First-principles data

| formula | symmetry | system | functional | remark | result |
|---|---|---|---|---|---|
| Be₂MgS₃ | Cc | V_S center, site 4a at 0.36 0.23 0.63 | r²SCAN with HSE06 band edges | further charges may be stable | ZPL (h⁺ capture at q = +1) 2.20 eV; d_FC (hole capture, initial charge state +1) 1.02 eV; mean energy of the phonons coupled to hole capture by a centre of charge +1 41 meV; lower bound on the Huang–Rhys factor S for hole capture in charge state +1 24.7; classical NMP hole-capture barrier (initial charge state +1) 0.34 eV; PL peak position for radiative hole capture by the +1 charge state 1.18 eV |
| Cu₄Ni₃Co | Cmm2 | Ni_Cu⁰ center (site 3 of 3), 32-atom cell | DFT (r2SCAN) | - | density of electronic states g(E) within roughly 0.4 eV on either side of the Fermi level 0.857 states/eV per atom; electron spin polarization in an energy window around E_F -60.76 %; highest spin magnetic moment among all atomic sites 1.981 μ_B |